Calculated properties

DFT-r2SCAN gives tetragonal Ta4MnSi3 [I4/mcm] a distance to the convex hull of 48 meV per atom, a cohesive energy Ec of 6.71 eV atom⁻¹, a total density of states (TDOS) at EF of 0.31 per eV per atom, a Sommerfeld parameter γ from the bare DOS at EF of 5.84 mJ/(mol K²), a mass per unit volume of 11.88 g/cm3 and a formation enthalpy with spin-orbit coupling of -0.584 eV atom⁻¹. DFT-r2SCAN gives VMn11Ga2Al2 [R-3m] a distance to the convex hull of 18 meV per atom, a cohesive energy Ec of 3.52 eV atom⁻¹, a total density of states (TDOS) at EF of 0.61 per eV per atom, a Sommerfeld parameter γ from the bare DOS at EF of 22.9 mJ/(mol K²) and a mass per unit volume of 6.09 g/cm3. DFT-r2SCAN predicts that rhombohedral Ag2CoSn3Se8 [R-3m] has a distance to the convex hull of 4 meV per atom, a cohesive energy Ec of 3.24 eV atom⁻¹, a total density of states (TDOS) at EF of 0.20 per eV per atom, a Sommerfeld parameter γ from the bare DOS at EF of 6.7 mJ/(mol K²), a mass per unit volume of 6.14 g/cm3 and a formation enthalpy with spin-orbit coupling of -0.350 eV atom⁻¹. DFT-r2SCAN predicts that cubic HfPtCu4 [F-43m] has a distance to the convex hull of 0.0 meV per atom, a cohesive energy Ec of 5.03 eV atom⁻¹, a total density of states (TDOS) at EF of 0.31 per eV per atom, a Sommerfeld parameter γ from the bare DOS at EF of 4.38 mJ/(mol K²), a mass per unit volume of 13.12 g/cm3 and a formation enthalpy with spin-orbit coupling of -0.423 eV atom⁻¹. r2SCAN+rVV10 gives monoclinic NiRhSb6 [C2/m] a distance to the convex hull of 27 meV per atom, a cohesive energy Ec of 3.71 eV atom⁻¹, a total density of states (TDOS) at EF of 0.36 per eV per atom, a Sommerfeld parameter γ from the bare DOS at EF of 6.88 mJ/(mol K²), a mass per unit volume of 7.57 g/cm3 and a formation enthalpy with spin-orbit coupling of -0.264 eV atom⁻¹. DFT-r2SCAN gives Pd12AgAl3 [P4/mmm] a distance to the convex hull of 49 meV per atom, a cohesive energy Ec of 4.39 eV atom⁻¹, a total density of states (TDOS) at EF of 0.79 per eV per atom, a Sommerfeld parameter γ from the bare DOS at EF of 29.6 mJ/(mol K²) and a mass per unit volume of 10.32 g/cm3. DFT-r2SCAN gives monoclinic CsCd(CO3)2 [C2/c] a distance to the convex hull of 89 meV per atom, a cohesive energy Ec of 4.86 eV atom⁻¹, a total density of states (TDOS) at EF of 0.45 per eV per atom, a Sommerfeld parameter γ from the bare DOS at EF of 10.5 mJ/(mol K²) and a mass per unit volume of 3.96 g/cm3. DFT-r2SCAN predicts that monoclinic Cu5In [C2/m] has a distance to the convex hull of 39 meV per atom, a cohesive energy Ec of 3.63 eV atom⁻¹, a total density of states (TDOS) at EF of 0.29 per eV per atom, a Sommerfeld parameter γ from the bare DOS at EF of 4.02 mJ/(mol K²) and a mass per unit volume of 9.17 g/cm3. DFT-r2SCAN predicts that tetragonal Zr2Ru5B2Sb [P4/mbm] has a distance to the convex hull of 0.0 meV per atom, a cohesive energy Ec of 6.44 eV atom⁻¹, a total density of states (TDOS) at EF of 0.31 per eV per atom, a Sommerfeld parameter γ from the bare DOS at EF of 7.3 mJ/(mol K²), a mass per unit volume of 9.93 g/cm3 and a formation enthalpy with spin-orbit coupling of -0.661 eV atom⁻¹. DFT-r2SCAN predicts that CuAl [P212121] has a distance to the convex hull of 95 meV per atom, a cohesive energy Ec of 3.89 eV atom⁻¹, a total density of states (TDOS) at EF of 0.25 per eV per atom, a Sommerfeld parameter γ from the bare DOS at EF of 1.16 mJ/(mol K²) and a mass per unit volume of 5.64 g/cm3. Experiment gives CuAl (body-centered orthorhombic) a density of 5.13 g/cm³. DFT-r2SCAN gives hexagonal LiCaPb [P-6m2] a distance to the convex hull of 0.0 meV per atom, a cohesive energy Ec of 2.76 eV atom⁻¹, a total density of states (TDOS) at EF of 0.33 per eV per atom, a Sommerfeld parameter γ from the bare DOS at EF of 2.31 mJ/(mol K²), a mass per unit volume of 5.45 g/cm3 and a formation enthalpy with spin-orbit coupling of -0.625 eV atom⁻¹. DFT-r2SCAN predicts that tetragonal LaPt2CuGa [I-4m2] has a distance to the convex hull of 63 meV per atom, a cohesive energy Ec of 5.25 eV atom⁻¹, a total density of states (TDOS) at EF of 0.44 per eV per atom, a Sommerfeld parameter γ from the bare DOS at EF of 5.20 mJ/(mol K²), a mass per unit volume of 11.48 g/cm3 and a formation enthalpy with spin-orbit coupling of -0.824 eV atom⁻¹. DFT-r2SCAN gives monoclinic Na2Pd2USe4 [C2/m] a distance to the convex hull of 76 meV per atom, a cohesive energy Ec of 3.94 eV atom⁻¹, a total density of states (TDOS) at EF of 0.27 per eV per atom, a Sommerfeld parameter γ from the bare DOS at EF of 5.76 mJ/(mol K²), a mass per unit volume of 6.63 g/cm3 and a formation enthalpy with spin-orbit coupling of -1.068 eV atom⁻¹. DFT-r2SCAN gives tetragonal BaScPt2Zn [I-4m2] a distance to the convex hull of 60 meV per atom, a cohesive energy Ec of 4.69 eV atom⁻¹, a total density of states (TDOS) at EF of 0.55 per eV per atom, a Sommerfeld parameter γ from the bare DOS at EF of 6.45 mJ/(mol K²), a mass per unit volume of 9.51 g/cm3 and a formation enthalpy with spin-orbit coupling of -0.883 eV atom⁻¹. r2SCAN+rVV10 gives monoclinic VTe3 [P21/m] a distance to the convex hull of 135 meV per atom, a cohesive energy Ec of 3.39 eV atom⁻¹, a total density of states (TDOS) at EF of 0.44 per eV per atom, a Sommerfeld parameter γ from the bare DOS at EF of 4.16 mJ/(mol K²), a mass per unit volume of 6.45 g/cm3 and a formation enthalpy with spin-orbit coupling of -0.273 eV atom⁻¹. r2SCAN+rVV10 gives monoclinic Rb3K2BaBr6 [C2/m] a distance to the convex hull of 57 meV per atom, a cohesive energy Ec of 3.20 eV atom⁻¹, a total density of states (TDOS) at EF of 0.30 per eV per atom, a Sommerfeld parameter γ from the bare DOS at EF of 8.4 mJ/(mol K²) and a mass per unit volume of 3.43 g/cm3. DFT-r2SCAN gives hexagonal SrCaGa2Si2 [P63/mmc] a distance to the convex hull of 0.0 meV per atom, a cohesive energy Ec of 3.69 eV atom⁻¹, a total density of states (TDOS) at EF of 0.41 per eV per atom, a Sommerfeld parameter γ from the bare DOS at EF of 5.88 mJ/(mol K²) and a mass per unit volume of 3.95 g/cm3. DFT-r2SCAN predicts that orthorhombic Sr2Pd5Sn3 [Ibam] has a distance to the convex hull of 28 meV per atom, a cohesive energy Ec of 4.08 eV atom⁻¹, a total density of states (TDOS) at EF of 0.39 per eV per atom, a Sommerfeld parameter γ from the bare DOS at EF of 9.3 mJ/(mol K²), a mass per unit volume of 7.90 g/cm3 and a formation enthalpy with spin-orbit coupling of -0.690 eV atom⁻¹. DFT-r2SCAN gives orthorhombic La3CoZn2 [Pnma] a distance to the convex hull of 77 meV per atom, a cohesive energy Ec of 3.41 eV atom⁻¹, a total density of states (TDOS) at EF of 0.90 per eV per atom, a Sommerfeld parameter γ from the bare DOS at EF of 12.72 mJ/(mol K²) and a mass per unit volume of 6.46 g/cm3. r2SCAN+rVV10 gives tetragonal Y4Bi3Te [I4/mmm] a distance to the convex hull of 0.0 meV per atom, a cohesive energy Ec of 4.71 eV atom⁻¹, a total density of states (TDOS) at EF of 0.25 per eV per atom, a Sommerfeld parameter γ from the bare DOS at EF of 4.80 mJ/(mol K²), a mass per unit volume of 7.53 g/cm3 and a formation enthalpy with spin-orbit coupling of -1.252 eV atom⁻¹. DFT-r2SCAN gives Pt8Si [I4/mmm] a distance to the convex hull of 113 meV per atom, a cohesive energy Ec of 5.72 eV atom⁻¹, a total density of states (TDOS) at EF of 1.06 per eV per atom, a Sommerfeld parameter γ from the bare DOS at EF of 22.41 mJ/(mol K²), a mass per unit volume of 19.64 g/cm3 and a formation enthalpy with spin-orbit coupling of -0.143 eV atom⁻¹. DFT-r2SCAN gives monoclinic Ti8BiSb2 [C2/m] a distance to the convex hull of 75 meV per atom, a cohesive energy Ec of 4.39 eV atom⁻¹, a total density of states (TDOS) at EF of 0.55 per eV per atom, a Sommerfeld parameter γ from the bare DOS at EF of 14.3 mJ/(mol K²), a mass per unit volume of 6.68 g/cm3 and a formation enthalpy with spin-orbit coupling of -0.303 eV atom⁻¹. DFT-r2SCAN predicts that tetragonal BaPt2P2 [P4/nmm] has a distance to the convex hull of 163 meV per atom, a cohesive energy Ec of 4.92 eV atom⁻¹, a total density of states (TDOS) at EF of 0.51 per eV per atom, a Sommerfeld parameter γ from the bare DOS at EF of 6.05 mJ/(mol K²), a mass per unit volume of 9.47 g/cm3 and a formation enthalpy with spin-orbit coupling of -0.869 eV atom⁻¹. DFT-r2SCAN predicts that Au9InSn2 [P-1] has a distance to the convex hull of 48 meV per atom, a cohesive energy Ec of 3.35 eV atom⁻¹, a total density of states (TDOS) at EF of 0.29 per eV per atom, a Sommerfeld parameter γ from the bare DOS at EF of 8.3 mJ/(mol K²), a mass per unit volume of 14.92 g/cm3 and a formation enthalpy with spin-orbit coupling of -0.041 eV atom⁻¹. DFT-r2SCAN predicts that tetragonal In4AsS3 [I4/mmm] has a distance to the convex hull of 122 meV per atom, a cohesive energy Ec of 3.17 eV atom⁻¹, a total density of states (TDOS) at EF of 0.34 per eV per atom, a Sommerfeld parameter γ from the bare DOS at EF of 6.48 mJ/(mol K²) and a mass per unit volume of 5.86 g/cm3. DFT-r2SCAN predicts that orthorhombic Nb14WAu [Cmmm] has a distance to the convex hull of 15 meV per atom, a cohesive energy Ec of 6.37 eV atom⁻¹, a total density of states (TDOS) at EF of 0.91 per eV per atom, a Sommerfeld parameter γ from the bare DOS at EF of 34.2 mJ/(mol K²), a mass per unit volume of 9.83 g/cm3 and a formation enthalpy with spin-orbit coupling of -0.037 eV atom⁻¹. DFT-r2SCAN predicts that tetragonal Sr2MgCu4Si3 [P-4m2] has a distance to the convex hull of 75 meV per atom, a cohesive energy Ec of 3.78 eV atom⁻¹, a total density of states (TDOS) at EF of 0.36 per eV per atom, a Sommerfeld parameter γ from the bare DOS at EF of 8.6 mJ/(mol K²) and a mass per unit volume of 4.95 g/cm3. DFT-r2SCAN gives Mg2TaIr3 [Cmmm] a distance to the convex hull of 0.0 meV per atom, a cohesive energy Ec of 6.11 eV atom⁻¹, a total density of states (TDOS) at EF of 0.17 per eV per atom, a Sommerfeld parameter γ from the bare DOS at EF of 2.34 mJ/(mol K²), a mass per unit volume of 14.65 g/cm3 and a formation enthalpy with spin-orbit coupling of -0.636 eV atom⁻¹. DFT-r2SCAN gives Ba8PdAg2Au [P2/m] a distance to the convex hull of 29 meV per atom, a cohesive energy Ec of 2.79 eV atom⁻¹, a total density of states (TDOS) at EF of 0.86 per eV per atom, a Sommerfeld parameter γ from the bare DOS at EF of 24.4 mJ/(mol K²), a mass per unit volume of 4.53 g/cm3 and a formation enthalpy with spin-orbit coupling of -0.321 eV atom⁻¹. DFT-r2SCAN gives tetragonal Zn2In2Sn [P4/mbm] a distance to the convex hull of 125 meV per atom, a cohesive energy Ec of 2.08 eV atom⁻¹, a total density of states (TDOS) at EF of 0.42 per eV per atom, a Sommerfeld parameter γ from the bare DOS at EF of 4.95 mJ/(mol K²), a mass per unit volume of 7.20 g/cm3 and a formation enthalpy with spin-orbit coupling of 0.120 eV atom⁻¹. DFT-r2SCAN gives tetragonal SrNi4Si4 [P42/nmc] a distance to the convex hull of 66 meV per atom, a cohesive energy Ec of 4.82 eV atom⁻¹, a total density of states (TDOS) at EF of 0.36 per eV per atom, a Sommerfeld parameter γ from the bare DOS at EF of 7.56 mJ/(mol K²) and a mass per unit volume of 5.70 g/cm3. r2SCAN+U gives triclinic AgNi(O2)2 [P-1] a distance to the convex hull of 158 meV per atom, a total density of states (TDOS) at EF of 0.28 per eV per atom, a Sommerfeld parameter γ from the bare DOS at EF of 4.02 mJ/(mol K²) and a mass per unit volume of 5.94 g/cm3.